When C$_{10}$H$_{8}$BCl$_{2}$N$_{2}$ (P$\bar{1}$) is calculated with r2SCAN+rVV10, the m$_{e}$* (4° from [1$\bar{1}$0]) is 1.4 m₀, the m$_{e}$* (17° from [11$\bar{1}$]) is 8.2 m₀ and the m$_{e}$* (11° from [111]) is 17 m₀.
We ran r2SCAN meta-GGA on intermetallic CaIrSn$_{2}$ (Cmcm) and found that its first moment of the normalized calcium partial phonon density of states is 166 cm-1, its first moment of the normalized iridium partial phonon density of states is 106 cm-1 and its first moment of the normalized tin partial phonon density of states is 128 cm-1.
We ran PET-OMat-S (machine-learned potential) on the strontium scandium zirconium oxide SrSc$_{2}$ZrO$_{6}$ (P$\bar{3}$m1) and found that its shear modulus (VRH average) is 49.88 GPa, its Young's modulus E in the Hill approximation is 133.5 GPa, its c$_{11}$ is 192.7 GPa, its c$_{12}$ is 99.47 GPa, its c$_{13}$ is 107.3 GPa and its c$_{33}$ is 230.7 GPa.
When electrons in HfVO4F (C2/m) is calculated with r2SCAN + spin-orbit coupling, the thermoelectric power at 300 K and a carrier density of 1e+18 cm⁻³ is -575 μV K⁻¹, the thermoelectric power at 300 K and a carrier density of 1e+19 cm⁻³ is -378 μV K⁻¹, the thermoelectric power at 300 K and a carrier density of 1e+20 cm⁻³ is -189 μV K⁻¹ and the thermoelectric power at 300 K and a carrier density of 1e+21 cm⁻³ is -46 μV K⁻¹.
When the bismuth tin sulfide BiSn$_{2}$S$_{4}$ (R$\bar{3}$m) is calculated with r2SCAN+rVV10, the free-carrier plasma frequency is 2.78 eV, the rms Fermi velocity ⟨v_F²⟩^(1/2) is 3.47 ×10⁵ m/s, the λ × ρ$_{0}$ is 23.3 ×10⁻¹⁶ Ω m², the minimum plasma frequency is 2.63 eV, the largest principal plasma frequency is 3.05 eV and the best-axis ρλ is 19.4 ×10⁻¹⁶ Ω m².
When the cesium indium arsenide Cs$_{6}$InAs$_{3}$ (P2$_{1}$/m) is calculated with r2SCAN+rVV10 (remark: without LO-TO splitting), the top zone-centre optical mode is 212 cm-1.
We ran r2SCAN meta-GGA on the (101) surface of intermetallic Ag$_{3}$Sn (I4/mmm) (outermost layer a half layer of Ag, subsurface Ag and Sn) and found that its mean of the two principal surface stresses (tension positive) is 0.5 N/m.
We ran GGA-PBE on KCl (potassium chloride) and found that its modulus of elasticity in shear (isotropic) is 9.26 GPa, its polycrystalline Young's modulus E is 23.4 GPa, its isotropic Poisson's ratio is 0.263, its c$_{11}$ is 36.5 GPa, its c$_{12}$ is 6.4 GPa and its c$_{13}$ is 6.4 GPa. Experimentally, it has a shear modulus of 10.2 GPa (polycrystal, 99% dense), a Young's modulus of 24 GPa (single crystal, 298 K, forged), a Poisson's ratio of 0.27 (sylvite), a C11 of 40.5 GPa (298 K, isothermal) and a C12 of 7.11 GPa (NaCl type, single crystal, 298 K, adiabatic).
We ran r2SCAN meta-GGA on the potassium lanthanum niobium chloride K$_{2}$LaNb$_{6}$Cl$_{18}$ (R$\bar{3}$) and found that its in-plane (ab) electron effective mass is 30 m₀.
We ran r2SCAN meta-GGA on Y3ScMg4 (P4/mmm) and found that its Y 4d projected DOS at the Fermi level (states/eV per Y atom) is 1.27 and its Sc 3d projected DOS at the Fermi level (states/eV per Sc atom) is 1.46.
When the calcium ytterbium ruthenium oxide Ca$_{2}$YbRuO$_{6}$ (P2$_{1}$/c) (temperature: 300 K) is calculated with r2SCAN meta-GGA, the lattice thermal conductivity is 3.9 W m⁻¹ K⁻¹, the lattice thermal conductivity without isotope scattering is 3.9 W m⁻¹ K⁻¹, the lattice thermal conductivity at a grain size of 100 nm is 2.8 W m⁻¹ K⁻¹, the phonon thermal diffusivity D$_{ph}$ is 1.5 mm²/s, the isochoric heat capacity per unit volume is 2.66 MJ/(m³ K) and the anharmonic phonon linewidth as a percentage of phonon frequency (weighted by heat capacity) is 2.3.
We ran r2SCAN meta-GGA on ordered Nb$_{2}$CSi$_{0.5}$Sn$_{0.5}$ (P$\bar{6}$m2) (using the Hf$_{4}$C$_{2}$SiSn cell parameters) and found that its electron-phonon resistivity at 300 K is 42.7 μΩ·cm.